Computed values

formula, space group, case, functional, remark, result
Ru₃Rh, Pm3̄m, -, r²SCAN, -, bulk elastic modulus 324 GPa
amorphous Ta53La21Si18Ti8 oxide, -, -, r2SCAN+rVV10, a learned potential made the glass; this method failed its lab check; its conductivities tend to be low, harmonic Allen-Feldman heat conductivity at 300 K 0.633 W/(m K); D_th at 300 K 0.298 mm²/s
FeGaO3, C2/m, (100) surface, r²SCAN, -, surface energy σ 0.62 J/m²
melt-quenched amorphous Si₀.₆₄Ca₀.₂₃B₀.₁₃O₁.₇₀₅, -, -, r2SCAN+rVV10, a learned potential made the glass, bond length averaged over all bonds 1.848 Å; formation energy E_f -3.010 eV atom⁻¹